First-principles data

With r2SCAN+rVV10, we obtain for rhombohedral Ag$_2$SrNa$_2$Sb$_2$ (space group R$\bar{3}$m, #166) a quadrupole coupling size (Sr) of 3.74 MHz, a highest NQR line (Sr) of 0.623 MHz, a field gradient Vzz (Ag) of 15.9 ×10²¹ V/m², a field gradient's asymmetry (Ag) of 0.00, a field gradient Vzz (Sb) of -8.84 ×10²¹ V/m² and a field gradient's asymmetry (Sb) of 0.00. Calculations on a (110)-oriented tetragonal RhMgSr$_2$O$_6$ surface (space group I4/m, #87) (top layer Sr$_2$O$_2$, then O, from the bulk band edges) with HSE yield a surface ionization energy of 5.2 eV.